Computed values

r²SCAN predicts that Pd8 Sc1 Te2 (space group Immm) has a shortest Pd–Te distance of 2.67 angstrom and a shortest Sc–Pd distance of 2.76 angstrom.